Calculated properties

Sr2CrMn2P2O2 [I4/mmm, no. 139] by r²SCAN -> density 4.76 g/cm³, energy above competing phases -43 meV/atom, cohesive energy 4.61 eV/atom
Nb2IrRh [P4/mmm] by r²SCAN -> density 12.68 g/cm³, mean distance to the nearest neighbour 2.792 Å, lattice constant a 2.856 Å, lattice constant c 7.722 Å, mean distance from the Rh site to its 12 nearest neighbours 2.816 Å
amorphous Al18.6Ti13.1Hf4.7O63.6 by r²SCAN+rVV10 (remark: a learned potential made the glass) -> density 4.401 g/cm³, Young's modulus 135.421 GPa, mean coordination of the cations 5.255, mean bond length 1.909 Å, formation energy -3.310 eV/atom
Pd(AsF6)2 [P-1, no. 2] by r²SCAN+rVV10 -> density 4.38 g/cm³, energy above competing phases -52 meV/atom, cohesive energy 3.55 eV/atom
CoFeHf glass (atomic ratio Co:Fe:Hf = 74:15:11) by r²SCAN (remark: a learned potential made the glass) -> density 9.781 g/cm³, formation energy -0.011 eV/atom
amorphous GeSbTeSe (atomic ratio Ge:Sb:Te:Se = 23:22:19.2:35.8) by a learned potential -> density 5.141 g/cm³, number density 32.153 atoms/nm³, mean coordination 2.870
amorphous Hf18.4Ta12.8O68.8 by r²SCAN+rVV10 (remark: a learned potential made the glass) -> density 8.658 g/cm³, Young's modulus 127.392 GPa, mean coordination of the cations 6.115, mean bond length 2.056 Å, formation energy -3.422 eV/atom
amorphous B53Al35Zn12 oxide by r²SCAN+rVV10 (remark: a learned potential made the glass) -> density 2.756 g/cm³, Young's modulus 73.556 GPa, mean coordination of the cations 3.764, mean bond length 1.650 Å, formation energy -2.668 eV/atom
amorphous GaAsSeS (atomic ratio Ga:As:Se:S = 12:7:64.8:16.2) by a learned potential -> density 3.945 g/cm³, number density 33.946 atoms/nm³, mean coordination 2.375
alpha-Al2O3 by r²SCAN -> density 3.99 g/cm³, energy above competing phases -314 meV/atom, cohesive energy 6.45 eV/atom; vs observed: density 4 g/cm³ (corundum, 298 K), cohesive energy 6.38 eV per atom (rhombohedral, atomization enthalpy at 298 K, thermochemical cycle)
Sr3Cl2F4 [Amm2] by r²SCAN+rVV10 -> density 4.27 g/cm³, energy above competing phases 103 meV/atom, cohesive energy 5.11 eV/atom
CuAu3Al2 [C2/m, no. 12] by r²SCAN -> density 12.3 g/cm³
amorphous Si24.2Na10.2P3.4O62.1 by r²SCAN+rVV10 (remark: a learned potential made the glass) -> density 2.337 g/cm³, Young's modulus 51.549 GPa, mean coordination of the cations 4.289, mean bond length 1.868 Å, formation energy -2.790 eV/atom
TbTiTaN4 [P21/c, no. 14] by r²SCAN -> density 9.19 g/cm³, energy above competing phases -3 meV/atom, states at Fermi level 0.02 per eV per atom
Ag3SiO4 [P4/nmm, no. 129] by r²SCAN -> density 6.39 g/cm³, energy above competing phases 55 meV/atom, cohesive energy 4.26 eV/atom, states at Fermi level 0.23 per eV per atom
Hf3Te5 [P-1, no. 2] by r²SCAN+rVV10 -> density 8.51 g/cm³, energy above competing phases -3 meV/atom, cohesive energy 5.02 eV/atom, states at Fermi level 0.37 per eV per atom